First-principles data

Within r2SCAN, orthorhombic PdCuSe2 [Pmna, #53] is found to have an average net Bader charge per Cu atom of 0.51 e, an average net Bader charge per Pd atom of 0.17 e and an average net Bader charge per Se atom of -0.34 e.
tetragonal Rh2NiMgC [P4/mmm, #123] was studied in r2SCAN, where its average net Bader charge per Mg atom equals 1.61 e, its average net Bader charge per Ni atom equals 0.12 e, its average net Bader charge per Rh atom equals -0.43 e and its average net Bader charge per C atom equals -0.87 e.
Within r2SCAN, tetragonal Pt9CrSb2 [P4/mmm, #123] is found to have an average net Bader charge per Cr atom of 1.13 e, an average net Bader charge per Pt atom of -0.36 e and an average net Bader charge per Sb atom of 1.06 e.
hexagonal InNiTm [P-62m, #189] was studied in r2SCAN, where its average net Bader charge per Tm atom equals 1.50 e, its average net Bader charge per Ni atom equals -1.12 e and its average net Bader charge per In atom equals -0.38 e.